First-principles data

Compound, Space group, System, Method, Remark, Result
Sr3AgN, "Pm-3m, cubic", -, r2SCAN+rVV10, -, closest Sr–N contact distance 2.60 angstrom; closest Sr–Ag contact distance 3.67 angstrom
Ba2GaSiP, P21/m, -, r2SCAN+rVV10, -, energy separation between the two highest valence bands 0.44 eV
CeVO4, "I41/amd, tetragonal", at T = 600 K, r2SCAN+U, -, upper cut-off frequency enclosing 50% of the integrated spectral thermal conductivity κ(ω) 63 cm⁻¹; upper cut-off frequency enclosing 90% of the integrated spectral thermal conductivity κ(ω) 174 cm⁻¹
MgZr4SnC2, "P-6m2, hexagonal", -, r2SCAN meta-GGA, -, Zr 4d partial density of states at the Fermi level per eV per Zr atom 0.62; Sn 5s partial density of states at the Fermi level per eV per Sn atom 0.015; Sn 5p partial density of states at the Fermi level per eV per Sn atom 0.14; C 2p partial density of states at the Fermi level per eV per C atom 0.075
Nb8Ge, "Fmmm, orthorhombic", -, r2SCAN meta-GGA, -, unscreened free-carrier plasma energy ħω_p 3.55 eV; minimum unscreened plasma energy over polarizations 2.93 eV; lowest bulk plasmon energy 21.20 eV; −ε_1/ε_2 at 633 nm 0.32; percentage of solar radiation absorbed by an opaque slab 33 %; fraction of daylight transmitted by a 10-nm-thick film 20 %
CaZrP, P4/nmm, "(100) surface, 10.3 Å film", DFT (PBEsol), -, E_vac − E_F 3.42 eV
Mg2FeTaO6, "R3, rhombohedral", at T = 600 K, r2SCAN+U, -, lattice thermal conductivity 3.8 W m⁻¹ K⁻¹; isotope-pure lattice thermal conductivity (LTC) 3.8 W m⁻¹ K⁻¹; κ_lat (grain size 100 nm) 2.8 W m⁻¹ K⁻¹; phonon thermal diffusivity D_ph 1.0 mm²/s; volumetric heat capacity at constant volume 3.61 MJ/(m³ K); anharmonic phonon linewidth as a percentage of phonon frequency (weighted by heat capacity) 3.9
"crystalline Hf3WN4/hafnium oxide gate stack, with 2 interfacial O atoms per nm²", -, -, r2SCAN meta-GGA, a learned potential made the glass; this method failed its lab check, gate electrode EWF 3.781 eV
FrRb4Br5, "Immm, orthorhombic", -, r2SCAN+rVV10, -, volume 42.2 Å³ per atom
CaGaAlSe4, P4/nbm, -, r2SCAN+rVV10, -, root-mean-square displacement of Ca along one axis at 0 K 0.061 angstrom; root-mean-square displacement of Ga along one axis at 0 K 0.043 angstrom; root-mean-square displacement of Al along one axis at 0 K 0.053 angstrom; root-mean-square displacement of Se along one axis at 0 K 0.044 angstrom
FrOsF6, "R-3m, rhombohedral", "(10-10) biaxial strain, ε = +2%", r2SCAN+D3(BJ)-ATM, -, calculated energy gap 2.15 eV
CuAuZn3, "P21/m, monoclinic", -, r2SCAN meta-GGA, -, real part of the dielectric function at 633 nm -12; imaginary dielectric function ε_2(633 nm) 22